triclinic MgZnSeS (P1) / DFT (LDA) / V/N 21.3 Å³ per atom
cubic TiC / PET-OMATPES (a learned potential that was trained on r2SCAN), at its own relaxed structure and not DFT's / heat of formation -0.98 eV atom⁻¹ [measured: formation enthalpy -183.8 kJ/mol (face-centred cubic, 298 K)]
monoclinic Ge2SiAs3 (C2/m), Te replacing As, site 4i at 0.34 0 0.95, in the growth that favours it most / r2SCAN+rVV10 with HSE06 band edges (remark: further charges may be stable) / formation energy ΔEf with the Fermi level at the center of the bandgap 0.79 eV
orthorhombic Sr2Cu9Al (Cmmm) / DFT-r2SCAN / EFG Vzz (Sr) 6.81 ×10²¹ V/m² / strontium electric field gradient (EFG) asymmetry parameter 0.12 / unsigned quadrupole coupling constant (QCC) of Sr 50.2 MHz / highest nuclear quadrupole resonance frequency of strontium 8.36 MHz / EFG Vzz (Al) 1.46 ×10²¹ V/m² / aluminum electric field gradient (EFG) asymmetry parameter 0.19
tetragonal BaAg3In (100) (I4mm), 7.5 Å film / DFT-HSE06 / E_vac − EF 3.43 eV
orthorhombic CuHg2AlTe4 (Pmn21) / r2SCAN's bands fitted to HSE06's (with spin-orbit coupling) / HSE06+SOC band gap of the bands used 0.80 eV
MgCuP (P4/nmm), P 2p3/2 core level / DFT-HSE06 / core-level binding energy referenced to the VBM 128.78 eV
TiO2(B) (C2/m), S replacing O, site 4i at 0.13 0 0.5 / r2SCAN with HSE06 band edges (remark: further charges may be stable) / 0–0 transition energy for hole capture starting from charge state 0 2.37 eV / relaxation energy for hole capture in charge state 0 1.22 eV / avg. phonon energy (h⁺ capture at q = 0) 49 meV / lower bound on the Huang–Rhys factor S for hole capture in charge state 0 24.6 / ΔEb (classical, nonradiative hole capture, q = 0) 0.27 eV / peak photon energy emitted if hole capture by the 0 charge state is radiative 1.16 eV
C12H20Cl2CuN4O12 (P-1) / r2SCAN+rVV10 / onset of opposite-spin states below the top of the valence band 0.52 eV / width of the fully spin-polarized energy window above the CBM 1.66 eV
hexagonal BaCuAs (P63/mmc) / r2SCAN+rVV10 / B/G ratio 1.54 / longitudinal wave speed cL 4.26 km s⁻¹ / sound velocity vT (shear mode) 2.52 km s⁻¹ / average elastic wave velocity vm 2.79 km s⁻¹ / ΘD 285 K / minimal lattice thermal conductivity (k_min) 0.61 W m-1 K-1
Ti2Ta2Nb3 (C2/m) / DFT-r2SCAN / Ti 3d PDOS at EF (states/eV/Ti atom) 1.62 / Ta 5d PDOS at EF (states/eV/Ta atom) 1.14 / Nb 4d PDOS at EF (states/eV/Nb atom) 1.25
monoclinic Nb2PdSe6 (C2/m) / r2SCAN+rVV10 / R(450 nm) 39 % / R(550 nm) 38 % / R(633 nm) 39 % / R(650 nm) 39 %
rhombohedral Co2Ni3 (R-3m) / DFT-r2SCAN / Co–Co nearest-neighbor distance 2.45 angstrom / Ni–Ni nearest-neighbor distance 2.45 angstrom
monoclinic Ag6W3O8(TeO3)4 (C2/c), missing W atom, site 8f at 0.16 0.31 0.34 / r2SCAN with HSE06 band edges / trap level Et − Ev (2-/6-) 1.76 eV / trap depth Ec − Et (2-/6-) 2.12 eV
InAs2Se6 (C2/c) / r2SCAN+rVV10 / Se–Se nearest-neighbor distance 2.27 angstrom / As–Se nearest-neighbor distance 2.37 angstrom / In–Se nearest-neighbor distance 2.60 angstrom
orthorhombic CsAg2Bi (Pmmn) / DFT-HSE06 / bulk modulus K 19 GPa
CrCu3 (Pmmn) / PET-OMat-S (machine-learned potential) (remark: not the ground state) / lowest optical-branch frequency at the BZ center (negative for an imaginary mode) 109.8 1/cm
tetragonal Cs2SbOF5 (I4mm) / DFT-r2SCAN / V/N 21.8 Å³ per atom
Ba4Ti3O10 (Fmm2), interstitial O, in the growth that favours it most / r2SCAN with HSE06 band edges / formation energy ΔEf with the Fermi level at the center of the bandgap 2.01 eV
Fd-3m Ge(100) on P-42m AgIn5Se8(001) / r2SCAN+rVV10 with HSE06 band edges / ΔEv (Ge relative to AgIn5Se8) 0.65 eV / ΔEc (Ge relative to AgIn5Se8) 0.14 eV
cubic YAg3Ni4O12 (Im-3) / r2SCAN+U / unscreened Drude ħω_p 2.65 eV / opaque-surface solar absorptance α_sol 64 % / luminous transmittance T_lum for a 10 nm thin film 49 % / average interband ε₂ between 800 and 2500 nm 11
monoclinic Na3YNp2Se6 (C2/m) / r2SCAN+rVV10 / heat of formation -1.82 eV atom⁻¹
Co4SiGe (P4/mmm) / PET-OMat-S (machine-learned potential) / V/N 12.8 Å³ per atom
monoclinic HfTaNiP (P21/m) / DFT-r2SCAN / D(EF) 0.63 per eV per atom
rhombohedral Cs3K3SrI8 (R-3m) / r2SCAN+rVV10 / average Bader charge of Cs 0.82 e / average Bader charge of K 0.83 e / average Bader charge of Sr 1.55 e / average Bader charge of I -0.81 e
SrLaSn (P63/mmc) / DFT-r2SCAN / average Bader volume per Sr atom 22.8 Å3 / average Bader volume per La atom 29.1 Å3 / average Bader volume per Sn atom 49.2 Å3
Sr2Ni3PtSn4 (P-4m2) / DFT-r2SCAN / lightness (L*) 77 / CIELAB a* 2 / b* value 9 / C* 9
cubic RbNiF3 (Pm-3m) / r2SCAN+U / crystallographic density Dx 4.92 g cm⁻³ / energy relative to competing phases -18 meV per atom [measured: RbNiF3 (6H, P63/mmc): density 4.742 g/cm³ (single crystal, X-ray density, X-ray diffraction)]
alpha-quartz SiO2, complex of C replacing O and the F interstitial / DFT-HSE06 (remark: C_O–F_i(+3) can rearrange into a lower defect; C_O–F_i(+3) may not be converged; C_O–F_i can rearrange into a lower defect; the host may rearrange around C_O–F_i(+3); F_i(+1) can rearrange into a lower defect; F_i can rearrange into a lower defect) / association energy (C_O^{2+} + F_i^{+} -> (C_O-F_i)^{3+}, positive = bound) 4.30 eV
film of Cu2MgSiS4 (110) [Pmn21] on Ca4As2O (001) [I4/mmm] / r2SCAN+rVV10 / interface separation energy 0.645 J m-2 / minimum atom–atom distance between film and substrate 2.41 angstrom / interface dipole barrier 0.824 eV
rhombohedral Y4Ti3GeO14 (R-3m), Al replacing Ge / r2SCAN with HSE06 band edges (remark: further charges may be stable) / N_unpaired (q = +2) 1 / N_unpaired (q = -1) 0.00
AlB2N2P (I-4m2), at 5 GPa / DFT-HSE06 / calculated Eg^dir 2.307 eV